Computed values

[GGA-PBEsol] BaFeN3 (#2), neutral missing N atom (site 1 of 3), calculated in a cell of 30 atoms: net spin moment of the cell = 0.997 μB, largest spin moment on one atom = 1.020 μB
[r²SCAN] Cs3SbTe3 (#160), Ge dopant on a Sb site, substitution level 1/4: net spin moment of the cell = 1 μB, largest spin moment on one atom = 0.199 μB
[HLE16] akimotoite (MgSiO3) (#148), Re dopant on a Si site, substitution level 1/8: net spin moment of the cell = 2.999 μB, largest spin moment on one atom = 2.462 μB
[HLE16] NaNpCO5 (#31), neutral O interstitial, calculated in a cell of 32 atoms (remark: doubtful): net spin moment of the cell = 5.999 μB, largest spin moment on one atom = 2.303 μB
[MGGAC] zircon LuVO4, Ag dopant on a Lu site, substitution level 1/6: net spin moment of the cell = 2.031 μB, largest spin moment on one atom = 0.667 μB
[HSE] CrO2 (Pnma), S substituting for O (site 2 of 2), 12.5% S (remark: doubtful: the k-mesh, or the interpolation on it, may be too coarse): net spin moment of the cell = 8.286 μB
[r2SCAN+D3(BJ)] ordered In0.75Ga0.25As (#115), Zn dopant on an In site (site 3 of 3), substitution level 1/12 (remark: doubtful): net spin moment of the cell = 0.240 μB, largest spin moment on one atom = 0.031 μB
[GGA-PBEsol] Sc3Co2Pd (P4/mmm), Al substituting for Co, 1 in 8 (remark: doubtful): net spin moment of the cell = 2.702 μB